{"formula": "Li3MgNiZn3P4", "sg": "P-43m, cubic", "xc": "r²SCAN", "unit cell volume (12 atoms) [Å³]": 183.6}